First-principles data

Within r2SCAN, In2AlGaSe6 (P1) (+1.5% uniaxial strain along [001]) is found to have an average electron effective mass of 0.19 mₑ.
Within r2SCAN+U, CaMo3O(PO4)3 (P21/m) is found to have an average electron effective mass of 1.20 mₑ.
CuPN2 (I-42d) (-2.4% uniaxial strain along [001], other dimensions held) was studied in WC, where its average electron effective mass equals 0.40 mₑ.
Within r2SCAN+U, Mn2InGaO6 (R3) is found to have an average electron effective mass of 1.40 mₑ.